First-principles data

Within r2SCAN, MnPdGe (P-62m) is found to have a net magnetic moment per formula unit of 3.50 μB.

Within HSE06+D3(BJ), Hf2ZrV2Se10 (C2/m) (remark: another spin order may be lower) is found to have a magnetic moment of 2.65 μB per formula unit.

Cd3 Mn1 Te4 (#25) was studied in HSE06, where its magnetic moment per formula unit equals 0.00 μB.

PdTiS2 (R3m) was studied in r2SCAN+rVV10, where its magnetic moment equals 0.00 μB per formula unit.

Cu3 Sn1 (#164) was studied in r2SCAN+rVV10, where its net moment equals 0.00 μB/formula unit.

Ir1 Mn2 O4 (#10) was studied in vdW-DF-cx (remark: another spin order may be lower), where its total spin moment equals 8.99 μB/formula unit.

Within r2SCAN, Ge1 Nb1 Ti1 (#129) is found to have a total magnetic moment per formula unit of 0.00 μB.

Within PBEsol, Cu1 F6 Sr2 (#4) is found to have a magnetic moment per formula unit of 0.00 μB.

Within r2SCAN, P4 Si2 W1 (#160) is found to have a total magnetic moment of 0.00 μB per formula unit.

Hg2 Lu1 (#191) was studied in r2SCAN, where its magnetic moment equals 0.00 μB per formula unit.

Within HSE06+D3(BJ), VSeCl (C2/m) (remark: doubtful: the run may have ended in a false, metastable or unconverged electronic or spin state) is found to have a net magnetic moment of 0.63 μB per formula unit.

Within PBEsol, Fe1 Pd1 Pt2 (#123) (remark: not the ground state) is found to have a total magnetic moment of 4.32 μB per formula unit.